{"formula": "BiOF", "sg": "R-3m, rhombohedral", "xc": "r2SCAN", "Bi–O nearest-neighbor distance [Å]": 2.22, "Bi–F nearest-neighbor distance [Å]": 2.50}
{"formula": "SrMgPd2Ga4", "sg": "R-3m", "xc": "r2SCAN", "Pd–Ga nearest-neighbor distance [Å]": 2.50, "Mg–Ga nearest-neighbor distance [Å]": 2.79, "Sr–Ga nearest-neighbor distance [Å]": 3.25}